First-principles data

Formula; Symmetry; Theory; Remark; Result
In3Pd2; P-3m1; AM05; -; "volume of the unit cell 97.85 Å³; number of atoms in the cell 5"
AuCuLa10; I4/mmm; PET-OMat-S (machine-learned potential); -; volume of the unit cell (24 atoms) 796.0 Å³
B4 MgO; -; SevenNet-0+D3(BJ) (machine-learned potential); -; volume of the unit cell (4 atoms) 47.58 Å³
TaW; Cmmm; PET-MAD-S 1.6 (machine-learned potential); -; "volume of the unit cell 67.44 Å³; number of atoms in the cell 4"
TaNi2B2; I4/mmm; r2SCAN meta-GGA; -; "volume of the unit cell 95.80 Å³; number of atoms in the cell 10"
Pb6STe4Se; Cm; r2SCAN meta-GGA; doubtful: the cells may differ in a second way, such as a distortion that only some of them made, so their differences needn't come from the stated change; volume of the unit cell (24 atoms) 780.4 Å³
F54S3Sb20; P1; r2SCAN+rVV10; -; volume of the unit cell (77 atoms) 1253 Å³
Na2CaMnCl6; R-3; r2SCAN+U; -; volume of the unit cell (hexagonal axes, Z = 6) 1493 Å³
EuPO3; P312; r2SCAN+rVV10; -; "volume of the unit cell 155.7 Å³; number of formula units Z 2; volume per atom 15.57 Å³"
BiI6K2Rb; Fm-3m; SevenNet-0 (machine-learned potential); -; "volume of the unit cell 2190 Å³; number of formula units Z 4"
NbP2Se7; C2/m; r2SCAN+rVV10; -; volume of the unit cell (Z = 4) 1008 Å³
RbO2; I4/mmm; DFT (PBEsol); -; "volume of the unit cell (Z = 2) 112.8 Å³; volume per atom 18.79 Å³"